Computed values

r²SCAN with independent particles and G0W0's gap, at long wavelengths run on CaAl2Se4 (Cccm) finished: long-wave birefringence by independent particles = 0.096, long-wave refractive index by independent particles = 2.25
r²SCAN+rVV10 with independent particles and HSE06's gap, at long wavelengths run on KNa3BaP2 (R3m) finished: long-wave birefringence by independent particles = 0.106, long-wave refractive index by independent particles = 2.63
r²SCAN+rVV10 with independent particles and r²SCAN+rVV10's gap, at long wavelengths run on CsZn2AsH2 (P-3m1) finished: long-wave birefringence by independent particles = 0.565, long-wave refractive index by independent particles = 2.77
r²SCAN with independent particles and HSE06's gap, at long wavelengths run on Hg6(PF6)Te4F3 (P3m1) finished: long-wave birefringence by independent particles = 0.004, long-wave refractive index by independent particles = 2.25
r²SCAN with independent particles and HSE06's gap, at long wavelengths run on HfTi2O3N2 (Cmcm) finished: long-wave birefringence by independent particles = 0.326, long-wave refractive index by independent particles = 2.47
r²SCAN with independent particles and HSE06's gap, at long wavelengths run on Rb3SnP3S8 (Cmcm) finished: long-wave birefringence by independent particles = 0.252, long-wave refractive index by independent particles = 2.22
r²SCAN with independent particles and G0W0's gap, at long wavelengths run on KTaMoO6 (Cmm2) finished: long-wave birefringence by independent particles = 0.042, long-wave refractive index by independent particles = 2.17
r²SCAN with independent particles and G0W0's gap, at long wavelengths run on As8O11 (P1) finished: long-wave birefringence by independent particles = 0.106
r²SCAN with independent particles and HSE06's gap, at long wavelengths run on HgNbO3 (I4_122) finished: long-wave birefringence by independent particles = 0.176, long-wave refractive index by independent particles = 2.37
r²SCAN+rVV10 with independent particles and HSE06's gap, at long wavelengths run on GeS2 (P4_2/nmc) finished: long-wave birefringence by independent particles = 0.032, long-wave refractive index by independent particles = 2.41; vs measured: GeS2 (amorphous): refractive index = 2.1635 (at 532 nm)
r²SCAN with independent particles and HSE06's gap, at long wavelengths run on Ruddlesden-Popper Sr2TiO4 (I4/mmm) finished: long-wave birefringence by independent particles = 0.030, long-wave refractive index by independent particles = 2.05
r²SCAN+rVV10 with independent particles and HSE06's gap, at long wavelengths run on K2TlAsS3 (P2_13), gap: HSE06, wavelength: 589, thickness: 500 finished: long-wave birefringence by independent particles = 0.000
r²SCAN+rVV10 with independent particles and HSE06's gap, at long wavelengths run on YOBr2 (C2/m) finished: long-wave birefringence by independent particles = 0.363, long-wave refractive index by independent particles = 1.99
r²SCAN+rVV10 with independent particles and r²SCAN+rVV10's gap, at long wavelengths run on KAgTe (P4/nmm) finished: long-wave birefringence by independent particles = 0.058, long-wave refractive index by independent particles = 2.59
r²SCAN+rVV10 with independent particles and HSE06's gap, at long wavelengths run on In2Te5(I) (Cc) finished: long-wave birefringence by independent particles = 0.656, long-wave refractive index by independent particles = 3.49
r²SCAN with independent particles and r²SCAN's gap, at long wavelengths run on Cs3In5Ga4 (I-4m2) finished: long-wave birefringence by independent particles = 0.493, long-wave refractive index by independent particles = 5.15